DFT results

Al$_{2}$B$_{6}$Fe$_{6}$Ga in No. 12 by MACE-MPA-0 (machine-learned potential) -> unit cell volume (Z = 2) 262.7 Å³
GdH$_{8}$Nb in No. 15 by r²SCAN -> unit cell volume (Z = 4) 343.2 Å³
α-SnCN$_{2}$H$_{5}$I$_{3}$ in No. 38 by PBEsol -> unit cell volume (24 atoms) 491.5 Å³
LuRbSe$_{2}$ in No. 166 by r2SCAN+rVV10 -> unit cell volume (hexagonal axes) 348.7 Å³, number of atoms in the cell 12
C$_{3}$Tl$_{2}$Zr$_{4}$ in No. 164 by r²SCAN -> unit cell volume 154.1 Å³, number of atoms in the cell 9, volume per atom 17.12 Å³
GaIn$_{4}$Sb$_{5}$ in No. 82 by PBEsol -> unit cell volume 666.2 Å³, number of formula units Z 2, volume per atom 33.31 Å³
zinc selenide (ZnSe) by r2SCAN+D3(BJ) -> unit cell volume (8 atoms) 178.0 Å³, volume per atom 22.25 Å³
HfTi7Si8 in Pm by PBEsol -> unit cell volume 236.8 Å³, number of formula units Z 1